Computed values

AgAsSnTe3 in #11 | r2SCAN+rVV10 | hull distance: 70 meV per atom | cohesive energy Ec: 2.94 eV per atom | crystallographic density Dx: 6.70 g cm⁻³ | formation energy per atom including spin-orbit coupling: -0.064 eV per atom
copper nickel bromide (CuNi5Br12) in #12 | r2SCAN+U+rVV10 | hull distance: 11 meV per atom | crystallographic density Dx: 5.12 g cm⁻³